Calculated properties

formula	symmetry	case	method	result
VBO4	I-4	no spin	r2SCAN+U	formation energy from the elements -2.42 eV per atom
MnFeGe	Pnma	-	DFT-r2SCAN	density 7.62 g/cc; cohesive energy per atom 4.08 eV per atom; DOS(EF) 0.309 per eV per atom
VFe3GeTe2	P63/mmc	-	r2SCAN+rVV10	formation energy from the elements -0.14 eV per atom
BiCuS2	R-3m	-	DFT-r2SCAN	me* 0.28 m_e